* LaTaO₄ [P2/c], at T = 600 K: r2SCAN third- to second-order force ratio F_3/F_2 in percent at classical thermal displacements 20, percentage share of four-phonon interactions in the scattering of heat-conducting phonons 8, percentage of lattice thermal conductivity from wave-like tunnelling 14
* elpasolite Cs2NaScF6 [Fm-3m], at 300 K: r2SCAN third- to second-order force ratio F_3/F_2 in percent at classical thermal displacements 24, percentage share of four-phonon interactions in the scattering of heat-conducting phonons 15, percentage of lattice thermal conductivity from wave-like tunnelling 12
* DyCuS₂ [Pnma], at T = 300 K: r2SCAN third- to second-order force ratio F_3/F_2 in percent at classical thermal displacements 22, percentage share of four-phonon interactions in the scattering of heat-conducting phonons 18, percentage of lattice thermal conductivity from wave-like tunnelling 9
* Sr2PdSn2O8 [C2/m], at 300 K: r2SCAN third- to second-order force ratio F_3/F_2 in percent at classical thermal displacements 15, percentage share of four-phonon interactions in the scattering of heat-conducting phonons 3, percentage of lattice thermal conductivity from wave-like tunnelling 2
* CoTaTe₂ [P3m1], at T = 300 K: r2SCAN+rVV10 third- to second-order force ratio F_3/F_2 in percent at classical thermal displacements 16, percentage share of four-phonon interactions in the scattering of heat-conducting phonons 3, percentage of lattice thermal conductivity from wave-like tunnelling 0.00
* Cu2InBSe4 [I-4], at 300 K: r2SCAN third- to second-order force ratio F_3/F_2 in percent at classical thermal displacements 19, percentage share of four-phonon interactions in the scattering of heat-conducting phonons 11, percentage of lattice thermal conductivity from wave-like tunnelling 4
* YVOSe2 [C2/m], at 600 K: r2SCAN third- to second-order force ratio F_3/F_2 in percent at classical thermal displacements 24, percentage share of four-phonon interactions in the scattering of heat-conducting phonons 15, percentage of lattice thermal conductivity from wave-like tunnelling 16
* AgAsTeO₆ [P3̄1c], at T = 600 K: r2SCAN third- to second-order force ratio F_3/F_2 in percent at classical thermal displacements 17, percentage share of four-phonon interactions in the scattering of heat-conducting phonons 19, percentage of lattice thermal conductivity from wave-like tunnelling 16